Calculated properties

| crystal | symmetry | method | ΔE_f [eV/atom] |
|---|---|---|---|
| YbRhSn | P-62m | DFT-r2SCAN | -0.81 |